[r2SCAN] CuIn3Se5(101) (space group P1): surface energy = 0.38 J/m2
[r2SCAN] Sc2Pt2SnTe (space group I-42d), (001) surface: surface energy = 1.36 J/m2
[r2SCAN] GaTi3N4 (space group Pm-3m), (100) surface: surface energy = 1.13 J/m2
[LDA] BaAg3Sb2(100) (space group C2/m), 7.9 Å film (remark: doubtful: it includes the strain energy of another functional's geometry): surface energy = 0.87 J/m2
[LDA] ZrTiAg(110) (space group P4/nmm), 9.8 Å film (remark: doubtful: it includes the strain energy of another functional's geometry): surface energy = 2.03 J/m2
[r2SCAN] Cd15Be8NbO24(-111) (space group P1): surface energy = 0.75 J/m2
[r2SCAN] Hf2V2C3(001) (space group C2/m): surface energy = 2.45 J/m2
[optB86b-vdW] Ir2In3 (space group P-3m1), (0001) surface, 22.0 Å film (remark: doubtful: it includes the strain energy of another functional's geometry): surface energy = 1.15 J/m2